Computed values

* nickel titanium oxide Ni3TiO5 [R-3m]: r2SCAN+U volume 10.1 Å^3/atom
* VTe2H [R3m], nanosheet, 2 layers: rVV10 cleaving energy 0.47 J/m²
* potassium cadmium arsenide K4CdAs2 [R-3m]: BLYP+D3(BJ) C13 9.76 GPa, C33 43.30 GPa, C44 4.86 GPa, Poisson's ratio (Voigt–Reuss–Hill average) 0.311, polycrystalline longitudinal sound velocity 3.308 km s⁻¹, transverse acoustic velocity vT in polycrystalline form 1.734 km s⁻¹
* NiB [Cmcm]: r2SCAN spectral position of the reflectivity minimum 750 nm, reflectance at the dip 45 %